Calculated properties

Compound & Symmetry & Theory & Remark & Net moment [μB/formula unit] \\
\hline
orthorhombic magnesium tellurite & Pnma & r²SCAN+U & - & 0.00 \\
tetragonal CsCaAs & P4/nmm & r²SCAN+rVV10 & - & 0.00 \\
triclinic Li2CaIrCl8 & P-1 & r²SCAN+rVV10 & - & 0.00 \\
tetragonal DyMg8 & I4/mmm & DFT-PBE & 4f moments left out & 0.00 \\
monoclinic SrLaTi2O5N & Pc & DFT-r2SCAN & - & 0.00 \\
trigonal Ti5Ag3Ga2 & P3m1 & DFT-PBEsol & another spin order may be lower & 0.58 \\
tetragonal Ba2CuOsO6 & I4/m & DFT-HSE06 & - & 3.00 \\
hexagonal Pr2ThCo4I & P-6m2 & DFT-r2SCAN & 4f moments left out & 0.00 \\
orthorhombic Ga2TaTe5 & Amm2 & r²SCAN+rVV10 & - & 0.00 \\
trigonal BaAlGeH & P3m1 & DFT-r2SCAN & - & 0.00 \\
monoclinic AgMgZnF6 & C2/c & DFT-r2SCAN & - & 0.00 \\
rhombohedral BaV3O6 & R3m & PBE+U & another spin order may be lower & 5.0 \\
monoclinic silver monoiodide & Pc & r²SCAN+D4 & - & 0.00 \\
rhombohedral GeAs4 & R-3m & vdW-DF3-opt2 & - & 0.00 \\
BaTa3Zn5 & P-3m1 & DFT-r2SCAN & the magnetic order is undecided & 0.44 \\
Rb2(OH)2·H2O & Imm2 & r²SCAN+rVV10 & - & 0.00 \\